At the r²SCAN level, iron phosphide (FeP3) (P-1) shows a computed energy gap of 0.90 eV.
According to r2SCAN+rVV10, CrSe2 (P-3m1) has a resistivity × MFP, worst axis of 24.5 ×10⁻¹⁶ Ω m² and a transport spin polarization of 35 %.
At the r²SCAN level, intermetallic AgGa14Al (P4/mmm) shows an electronic density of states at the Fermi level N(EF) of 0.33 per eV per atom.
According to HSE, rubidium copper bismuth arsenide (Rb4Cu2BiAs) (Amm2) has a computed smallest direct band-gap energy Eg,dir of 1.46 eV, a computed band gap with SOC of 1.21 eV and a computed minimum vertical band gap in the presence of SOC of 1.34 eV.
At the PET-OMAD-S (machine-learned potential) level, W2MoSi6 (Fmmm) shows a frequency of the lowest Γ-point optical mode (negative values denote imaginary frequencies) of 140.6 1/cm.
At the r2SCAN+U level, NaFe2(HPO4)(PO4) (P-1) (at 300 K) shows a κL,a of 1.4 W m⁻¹ K⁻¹, a lattice contribution to the b-axis thermal conductivity of 1.2 W m⁻¹ K⁻¹ and a LTC along the c-axis of 1.0 W m⁻¹ K⁻¹.
According to HSE, HoB6O9(OH)3 (R3c) (remark: 4f levels left out) has a computed smallest direct band-gap energy Eg,dir of 7.98 eV.
At the r2SCAN+U level, silver zinc nickel fluoride (AgZnNi2F8) (C2/m) shows a maximum spin moment within an atomic sphere of 1.72 μ_B.
At the r2SCAN+rVV10 level, C7H11NO4S (P-1) shows a hole effective mass mh* at 10° from [010] of 2.3 m_0, a hole effective mass at 13° from the c axis of 12 m_0 and a hole effective mass mh* at 3° from the (100) normal of 50 m_0.
At the r²SCAN level, niobium iridium aluminum silicide (Nb2Ir6Al3Si) (I4mm) shows a DOS within ~0.4 eV of EF of 0.227 states/eV per atom.
At the r²SCAN level, Mg4B2S6O25 (P-3) shows an elastic shear modulus of 47.8 GPa, a Young's modulus E of 114 GPa, a Poisson's ratio of 0.19, a crystal density of 2.82 g/cc, a modulus of hydrostatic compression of 61.8 GPa and a universal anisotropy index (5G_V/GR + KV/KR − 6) of 0.20.
At the r²SCAN level, the 121Sb Mössbauer spectrum of copper titanium antimonide (Cu2TiSb) (P4/mmm) shows a Sb isomer shift δ (vs. InSb) of 1.67 mm/s, a Sb quadrupole coupling constant of -9.75 mm/s, a Vzz(Sb) of 22.2 ×10²¹ V/m² and a Sb quadrupolar asymmetry parameter ηQ of 0.00.
According to r²SCAN, barium zinc gallium fluoride (BaZnGaF7) (P2_1/c) has a distance to the convex hull of 0.0 meV/atom, a cohesive energy (E_coh) of 4.50 eV per atom and a crystal density of 5.14 g/cc.
According to HSE, Ca4SbBr5 (C2/m) has a computed energy gap of 2.16 eV.
At the r²SCAN level, Cs2Ir2AlAs2Se2 (P-4m2) shows an elastic shear modulus of 32 GPa and a Young's modulus E of 79 GPa.
According to r²SCAN, strontium terbium ruthenium oxide (Sr2TbRuO6) (P2_1/c) (remark: 4f levels left out) has a distance to the convex hull of 0.0 meV/atom, a crystal density of 6.40 g/cc and a net magnetic moment excluding 4f moments of 0.00 μB per formula unit.
According to r²SCAN, intermetallic BaRh2In2 (C2/m) (remark: metallic, and in good metals electrons carry most of the heat) has a B/G of 2.31, a longitudinal acoustic velocity of 3.46 km s⁻¹, a transverse elastic wave velocity vt of 1.81 km s⁻¹, a vm of 2.03 km s⁻¹, a θD of 208 K and a minimum lattice thermal conductivity κ_min of 0.47 W m⁻¹ K⁻¹.
According to r2SCAN with HSE06 band edges, O replacing F (O(F)) in zinc platinum fluoride (ZnPtF6) (R-3) (in the growth that favours it most) has a formation energy for EF in the middle of the band gap of 1.62 eV.
At the r²SCAN level, intermetallic CoNi3Rh2 (C2/m) shows a net magnetic moment μ of 1.02 μ_B/atom.
At the r²SCAN level, barium bismuth scandium oxide (Ba3BiSc2O9) (P-3m1) shows a plasma frequency ωp of 1.29 eV, a square root of the mean-square Fermi velocity of 1.71 ×10⁵ m/s, a product of electrical resistivity ρ and carrier mean free path λ of 53.6 ×10⁻¹⁶ Ω m², a minimum unscreened plasma frequency of 0.93 eV, an ωp,max of 1.44 eV and a ρλ product along the best axis of 43.8 ×10⁻¹⁶ Ω m².
At the PET-MAD-S 1.6 (machine-learned potential) level, intermetallic SrCuSn (P6_3/mmc) shows a ΔEf of -0.45 eV per atom.
According to r²SCAN, PbCu2(SeO3)2Br2 (Cmcm) has an energy separation to the next valence band of the same spin of 0.00 eV.
At the HSE level, C24H27N3O8SZn (P1) shows a computed energy gap of 3.50 eV.
At the r2SCAN + spin-orbit coupling level, intermetallic Co5Ga3 (Cmmm) shows a spin magnetization of 0.76 T.